Ag$_{2}$TeI$_{8}$ [C2/m] by r2SCAN+rVV10 -> average Bader volume per Ag atom 21.9 Å³, average Bader volume per Te atom 23.0 Å³, average Bader volume per I atom 46.0 Å³
Sc2Pt4GaGe [Amm2] by r²SCAN -> average Bader volume per Sc atom 10.2 Å³, average Bader volume per Pt atom 21.5 Å³, average Bader volume per Ga atom 12.3 Å³, average Bader volume per Ge atom 13.7 Å³
C16H8Br2O4 [C2/c] by r2SCAN+rVV10 -> average Bader volume per C atom 10.1 Å³, average Bader volume per H atom 6.0 Å³, average Bader volume per O atom 14.8 Å³, average Bader volume per Br atom 34.9 Å³
Al$_{4}$AuPd$_{3}$Y$_{2}$ [P$\bar{4}$m2] by r²SCAN -> average Bader volume per Y atom 16.3 Å³, average Bader volume per Pd atom 29.7 Å³, average Bader volume per Au atom 28.4 Å³, average Bader volume per Al atom 9.2 Å³
ZnIrRuHf [F$\bar{4}$3m] by r²SCAN -> average Bader volume per Hf atom 11.7 Å³, average Bader volume per Ru atom 17.6 Å³, average Bader volume per Ir atom 20.7 Å³, average Bader volume per Zn atom 11.1 Å³
AuNbZrHf [P4mm] by r²SCAN -> average Bader volume per Hf atom 16.3 Å³, average Bader volume per Zr atom 16.0 Å³, average Bader volume per Nb atom 21.3 Å³, average Bader volume per Au atom 25.3 Å³
Cr$_{3}$Mo [Fm$\bar{3}$m] by r²SCAN -> average Bader volume per Mo atom 17.3 Å³, average Bader volume per Cr atom 12.2 Å³
HoTlTe$_{2}$ [R$\bar{3}$m] by r2SCAN+rVV10 -> average Bader volume per Tl atom 31.8 Å³, average Bader volume per Ho atom 17.5 Å³, average Bader volume per Te atom 42.7 Å³
Zn$_{2}$GeAs$_{3}$ [Cc] by r²SCAN -> average Bader volume per Zn atom 16.0 Å³, average Bader volume per Ge atom 19.3 Å³, average Bader volume per As atom 27.5 Å³
NbBiSe$_{2}$ [R$\bar{3}$m] by r²SCAN -> average Bader volume per Bi atom 32.5 Å³, average Bader volume per Nb atom 13.9 Å³, average Bader volume per Se atom 26.1 Å³
MoTeS [P6$_{3}$mc] by r2SCAN+rVV10 -> average Bader volume per Mo atom 14.3 Å³, average Bader volume per Te atom 27.3 Å³, average Bader volume per S atom 22.4 Å³
Ag2AuF6 [C2/c] by r²SCAN -> average Bader volume per Ag atom 17.1 Å³, average Bader volume per Au atom 21.1 Å³, average Bader volume per F atom 14.0 Å³
Pu$_{2}$NaF$_{8}$ [P$\bar{1}$] by r2SCAN+U -> average Bader volume per Na atom 9.0 Å³, average Bader volume per Pu atom 15.9 Å³, average Bader volume per F atom 13.8 Å³
V$_{2}$Cs$_{5}$Cl$_{12}$ [P$\bar{1}$] by r2SCAN+U+rVV10 -> average Bader volume per Cs atom 38.2 Å³, average Bader volume per V atom 8.9 Å³, average Bader volume per Cl atom 32.2 Å³
Ga$_{2}$Pd$_{6}$P [P$\bar{6}$2m] by r²SCAN -> average Bader volume per Pd atom 15.9 Å³, average Bader volume per Ga atom 11.8 Å³, average Bader volume per P atom 12.0 Å³
CoZnF$_{6}$ [P$\bar{3}$1c] by r2SCAN+U -> average Bader volume per Zn atom 8.4 Å³, average Bader volume per Co atom 6.2 Å³, average Bader volume per F atom 12.3 Å³
Cs2S2 [Immm] by r2SCAN+rVV10 -> average Bader volume per Cs atom 39.6 Å³, average Bader volume per S atom 35.4 Å³
ZnAu$_{3}$Ti [C2/m] by r²SCAN -> average Bader volume per Ti atom 10.9 Å³, average Bader volume per Au atom 20.1 Å³, average Bader volume per Zn atom 11.7 Å³
InNaGe$_{2}$Cl$_{6}$ [C2/c] by r2SCAN+rVV10 -> average Bader volume per Na atom 10.1 Å³, average Bader volume per In atom 31.4 Å³, average Bader volume per Ge atom 21.0 Å³, average Bader volume per Cl atom 32.3 Å³
Ag$_{2}$PtY$_{5}$ [Pbam] by r²SCAN -> average Bader volume per Y atom 18.6 Å³, average Bader volume per Pt atom 40.4 Å³, average Bader volume per Ag atom 36.5 Å³
InTiZrSc [P4/nmm] by r²SCAN -> average Bader volume per Sc atom 14.8 Å³, average Bader volume per Zr atom 24.4 Å³, average Bader volume per Ti atom 15.7 Å³, average Bader volume per In atom 30.1 Å³
PdCo$_{2}$Zr$_{5}$ [I4/mcm] by r²SCAN -> average Bader volume per Zr atom 16.3 Å³, average Bader volume per Co atom 20.3 Å³, average Bader volume per Pd atom 26.6 Å³
Au$_{5}$Sr$_{4}$Ge$_{3}$ [Cm] by r²SCAN -> average Bader volume per Sr atom 18.5 Å³, average Bader volume per Au atom 28.4 Å³, average Bader volume per Ge atom 23.5 Å³
Cs3O [P63/mcm] by r2SCAN+rVV10 -> average Bader volume per Cs atom 70.1 Å³, average Bader volume per O atom 19.0 Å³
Pt$_{3}$RhCo$_{2}$ [Cmmm] by r²SCAN -> average Bader volume per Co atom 10.0 Å³, average Bader volume per Rh atom 13.9 Å³, average Bader volume per Pt atom 16.4 Å³
Cs2ZrTe3O12 [R-3m] by r²SCAN -> average Bader volume per Cs atom 35.1 Å³, average Bader volume per Zr atom 10.0 Å³, average Bader volume per Te atom 8.4 Å³, average Bader volume per O atom 14.4 Å³
Rb6KO4 [P6_3mc, No. 186] by r2SCAN+rVV10 -> average Bader volume per Rb atom 25.9 Å³, average Bader volume per K atom 17.7 Å³, average Bader volume per O atom 20.7 Å³
CeFr$_{2}$Cl$_{6}$ [P$\bar{3}$m1] by r2SCAN+U -> average Bader volume per Fr atom 43.2 Å³, average Bader volume per Ce atom 17.5 Å³, average Bader volume per Cl atom 34.3 Å³
RuFeV$_{2}$As$_{2}$ [Pm] by r²SCAN -> average Bader volume per V atom 10.5 Å³, average Bader volume per Fe atom 12.6 Å³, average Bader volume per Ru atom 17.6 Å³, average Bader volume per As atom 18.6 Å³
PdNdP [P6$_{3}$/mmc] by r²SCAN -> average Bader volume per Nd atom 18.9 Å³, average Bader volume per Pd atom 20.3 Å³, average Bader volume per P atom 21.5 Å³
MoKCs$_{2}$Br$_{6}$ [Fm$\bar{3}$m] by r2SCAN+U+rVV10 -> average Bader volume per Cs atom 42.1 Å³, average Bader volume per K atom 19.1 Å³, average Bader volume per Mo atom 15.0 Å³, average Bader volume per Br atom 40.4 Å³
Cu$_{5}$Ir [C2/m] by r²SCAN -> average Bader volume per Ir atom 16.6 Å³, average Bader volume per Cu atom 11.1 Å³